According to PBE0, LiBC2O6 (C2) has a magnetic moment per formula unit of 0.00 μB.

According to DFT (LDA), V<sub>2</sub>CrCo (P4/mmm, No. 123) has a magnetic moment of 0.00 μB per formula unit.